NaAgIn2S2Te2 (C2, no. 5) | MACE-MPA-0+D3(BJ) (machine-learned potential) | cell volume per atom: 28.8 Å^3/atom
SrMgB2O5 (P21/c), Sr vacancy | r2SCAN with HSE06 band edges (remark: further charges may be stable) | trap level E_t − E_v (-/2-): 2.42 eV | trap depth E_c − E_t (-/2-): 4.20 eV
K2Li2P2O7 (C2/c, no. 15) | r2SCAN | electron effective mass: 0.58 m0
cubic SrSe (100)/tetragonal Ba2HfS4 (001) stack | r2SCAN+rVV10 | separation work: 0.418 J m⁻² | shortest interatomic distance across the interface: 3.13 Å | interface dipole Δ: 0.156 eV
SiGe (001) with a Nb5Sb4 overlayer | r2SCAN with HSE06 band edges (remark: this method failed its lab check) | electron Schottky barrier: 0.60 eV | hole Schottky barrier: 0.43 eV
Ta2NbW3Mo6 (Immm) | r2SCAN | ΔE_f: -0.13 eV/atom
NaPrO2 (I4_1/amd, no. 141) | full matrix elements in PBEsol, on HSE06's bands | μ_e from full e–ph matrix elements: 86 cm2/V·s
Cs2AcPuS4 (P2/m, no. 10) | r2SCAN+rVV10 | hole effective mass along the b axis: 2.6 m0 | hole mass 6° off the a-axis: 5.0 m0 | m* of holes at 6° from the normal to (001): 17 m0
Zn2NCl (Pna2_1, no. 33) | r2SCAN | electron effective mass: 0.29 m0
ZnMoO4·H2O (C2/c, no. 15) | r2SCAN | mean atoms-in-molecules (AIM) basin volume for Zn: 8.9 Å^3 | mean atoms-in-molecules (AIM) basin volume for Mo: 11.0 Å^3 | mean atoms-in-molecules (AIM) basin volume for O: 16.7 Å^3 | mean atoms-in-molecules (AIM) basin volume for H: 2.0 Å^3
Cu3(PO4)2·H2O (C2/c) | r2SCAN | electron density-of-states effective mass: 9.5 m0 | conduction band effective density of states N_c at room temperature: 7.4e+20 per cm³ | E(next same-spin CB) − E(lowest CB): 0.06 eV | effective mass of a hole (m*_h): 9.0 m0 | hole density-of-states effective mass: 9.5 m0 | 300 K effective density of valence-band states N_V: 7.4e+20 per cm³
MgPt9Ga2 (P4/mmm, no. 123) | r2SCAN | principal EFG component V_zz at the Mg site: 0.04 ×10²¹ V/m² | principal EFG component V_zz at the Ga site: -0.05 ×10²¹ V/m² | electric field gradient asymmetry η at the gallium nucleus: 0.00 | Ga quadrupolar coupling constant C_Q (absolute value): 0.200 MHz | highest NQR transition frequency for Ga: 0.100 MHz
Au7AgCuSn3 (Imm2, no. 44) | HSE06 | ΔE_f: -0.03 eV/atom
MgPSeS2 (C2/m), electrons | r2SCAN+SOC | (PF/τ)_max (300 K): 12 ×10¹⁰ W/(m K² s) | (PF/τ)_max (600 K): 32 ×10¹⁰ W/(m K² s) | (PF/τ)_max (900 K): 53 ×10¹⁰ W/(m K² s)
Ca2SiF8 (C2/m, no. 12) | r2SCAN | mean atoms-in-molecules (AIM) basin volume for Ca: 11.4 Å^3 | mean atoms-in-molecules (AIM) basin volume for Si: 2.3 Å^3 | mean atoms-in-molecules (AIM) basin volume for F: 13.7 Å^3
ordered InSe0.25S0.75 (Pmn2_1, no. 31) | r2SCAN+rVV10 | polar well depth ΔE per atom (upper bound): 40.4 meV atom⁻¹ | excess energy of the non-polar reference phase over the polar crystal: 40.4 meV atom⁻¹